DFT results

When IrO2 [P42/mnm] is calculated with r²SCAN, the σ_abs/V for a small spherical nanoparticle in water at λ = 400–700 nm is 13 μm²/μm³ and the σ_abs/V for a small spherical nanoparticle in water at λ = 700–1350 nm is 21 μm²/μm³.